When Pb1 Pt2 Y1 [P63/mmc, hexagonal] is calculated with optB88-vdW, the density of states N(E) averaged over approximately E_F ± 0.4 eV is 0.496 states/eV per atom.